First-principles data

- Bi incorporated on Ge or Si sites at the boundary between the Si₀.₅Ge₀.₅ layer and the underlying Si(001), 1.69×10¹⁴ cm⁻²: r²SCAN (remark: the alloy is an ordered stand-in) segregation energy relative to bulk silicon -0.01 eV, E_seg (relative to bulk Si₀.₅Ge₀.₅) -0.04 eV, impurity energy in bulk Si₀.₅Ge₀.₅ relative to bulk silicon 0.04 eV
- selenium occupying the arsenic site at the boundary between the In₀.₂₅Ga₀.₇₅As layer and the underlying GaAs(001), 1.56×10¹⁴ cm⁻²: r²SCAN E_seg (relative to bulk GaAs) -0.12 eV, E_seg (relative to bulk In₀.₂₅Ga₀.₇₅As) 0.05 eV, energy change on moving the impurity from the interior of GaAs to the interior of In₀.₂₅Ga₀.₇₅As -0.17 eV